First-principles data

At the PBEsol level, WNbAl6 (P4/mmm, No. 123) shows a volume of the conventional unit cell (8 atoms) of 121.8 Å³.
At the r2SCAN level, Ag3SnF7 (Cm, No. 8) shows a volume of the conventional unit cell of 311.6 Å³ and a number of atoms in the cell of 22.
At the LDA level, GeSSe (P3m1, No. 156) shows a volume of the conventional unit cell (Z = 1) of 60.06 Å³.
At the PBE+D3 level, K2PbPBr (Cmmm, No. 65) (remark: doubtful: the k-mesh, or the interpolation on it, may be too coarse) shows a volume of the conventional unit cell of 357.3 Å³ and a number of formula units Z of 2.
At the r2SCAN level, Mo2IrCo5 (Amm2, No. 38) shows a volume of the conventional unit cell of 192.6 Å³, a number of atoms in the cell of 16 and a volume per atom of 12.04 Å³.
According to r2SCAN, Nb2SC MAX phase (P6_3/mmc, No. 194) has a volume of the conventional unit cell of 110.5 Å³ and a number of formula units Z of 2.
According to HSEsol, rutile nickel fluoride (P4_2/mnm, No. 136) has a volume of the conventional unit cell (6 atoms) of 64.80 Å³.
According to r2SCAN, Li2CoH4 (I4/mmm, No. 139) has a volume of the conventional unit cell (14 atoms) of 99.40 Å³.
According to PBE, rock-salt titanium nitride has a volume of the conventional unit cell of 76.69 Å³ and a number of formula units Z of 4.
At the r2SCAN level, Mn2TiTe4 (C2/m, No. 12) shows a volume of the conventional unit cell (14 atoms) of 364.7 Å³.
According to r2SCAN+D4, SiCl4 (silicon tetrachloride) (P2_1/c, No. 14) has a volume of the conventional unit cell (Z = 4) of 566.6 Å³.
According to r2SCAN+rVV10, C18H14ClNO3 (P2_1, No. 4) has a volume of the conventional unit cell (Z = 2) of 720.8 Å³.
At the r2SCAN level, ZrNiGa (P-62c, No. 190) shows a volume of the conventional unit cell of 279.7 Å³ and a number of formula units Z of 6.
At the r2SCAN level, Pt6SnTe (I4mm, No. 107) shows a volume of the conventional unit cell (48 atoms) of 846.7 Å³.
According to r2SCAN, Rb4HfO4 (P-1, No. 2) has a volume of the conventional unit cell of 410.6 Å³ and a number of atoms in the cell of 18.
According to MACE-MPA-0 (machine-learned potential), SrPtGe2 (R-3m, No. 166) has a volume of the conventional unit cell (hexagonal axes) of 267.3 Å³ and a number of atoms in the cell of 12.
At the PBEsol level, Cu5SnSi (P4/mmm, No. 123) shows a volume of the conventional unit cell of 96.04 Å³, a number of formula units Z of 1 and a volume per atom of 13.72 Å³.
According to MACE-MPA-0 (machine-learned potential), SnGe2N4 (P2_1/m, No. 11) has a volume of the conventional unit cell (14 atoms) of 197.1 Å³.
At the r2SCAN+rVV10 level, EuBiO4 (C2/c) shows a volume of the conventional unit cell of 323.3 Å³ and a number of formula units Z of 4.
According to LDA, Co3NiGeSi3 (Pm, No. 6) has a volume of the conventional unit cell of 92.06 Å³ and a number of atoms in the cell of 8.
At the r2SCAN level, Ta8Pd (I4/mmm) shows a volume of the conventional unit cell (Z = 2) of 317.4 Å³.
At the r2SCAN+rVV10 level, RhTa5O14 (P2/c) shows a volume of the conventional unit cell of 465.6 Å³, a number of atoms in the cell of 40 and a volume per atom of 11.64 Å³.
According to r2SCAN+U, CaMo(BO3)2 (C2/c, No. 15) has a volume of the conventional unit cell (40 atoms) of 443.6 Å³.
At the BEEF-vdW level, YMn2Ge2 (I4/mmm) shows a volume of the conventional unit cell of 168.9 Å³, a number of atoms in the cell of 10 and a volume per atom of 16.89 Å³.
At the r2SCAN level, Li6H4O (Cmcm) shows a volume of the conventional unit cell (Z = 4) of 361.2 Å³.
At the r2SCAN level, LiLuF4 (I41/a) shows a volume of the conventional unit cell of 274.3 Å³ and a number of atoms in the cell of 24.
At the r2SCAN+SOC level, MgAg3ZnGa (P2_1/m, No. 11) shows a volume of the conventional unit cell (12 atoms) of 203.8 Å³.
According to PET-OMat-S (machine-learned potential), SnGeSiS6 (Cc) has a volume of the conventional unit cell of 929.8 Å³ and a number of atoms in the cell of 36.
At the PET-MAD-S 1.6 (machine-learned potential) level, BaCaTi2O6 (Amm2, No. 38) shows a volume of the conventional unit cell of 244.6 Å³ and a number of formula units Z of 2.
At the r2SCAN level, NaTe (C2/m, No. 12) shows a volume of the conventional unit cell of 246.0 Å³ and a number of atoms in the cell of 8.
According to r2SCAN, TiTaN2 (R-3m, No. 166) has a volume of the conventional unit cell (hexagonal axes) of 120.8 Å³, a number of formula units Z of 3 and a volume per atom of 10.07 Å³.
According to PBEsol, Fe5Co3PtNi (P4mm, No. 99) has a volume of the conventional unit cell of 114.6 Å³, a number of formula units Z of 1 and a volume per atom of 11.46 Å³.